Crystal & Symmetry & Theory & Result \\
\hline
BaCo(SO4)2 & R-3, No. 148 & harmonic phonons (r2SCAN+U, with PBEsol+U's Born charges) & ratio of the lowest phonon gap's upper edge to its lower (1 if there is no gap) by r2SCAN+U 1.03; zero-point energy by r2SCAN+U 89.0 meV per atom; vibrational entropy at 298 K by r2SCAN+U 227 J/(mol K); harmonic heat capacity at 298 K by r2SCAN+U 198 J/(mol K) \\
Ta2NbSi2 & P4/mbm & PBEsol+DMFT & electronic heat capacity coefficient γ 8.110 mJ/(mol K²) \\
LuRh4B4-type TmRh4B4 & - & DFT-r2SCAN & energy above hull 15 meV/atom; states at Fermi level 0.40 per eV per atom; unenhanced Sommerfeld coefficient 8.55 mJ/(mol K²); density 10.04 g/cm³ \\
Cr2Pd9Sb & P4/mmm & DFT-r2SCAN & energy above hull 19 meV/atom; cohesive energy 4.10 eV/atom; states at Fermi level 0.94 per eV per atom; unenhanced Sommerfeld coefficient 26.6 mJ/(mol K²); density 10.74 g/cm³; formation energy with spin-orbit coupling -0.228 eV/atom \\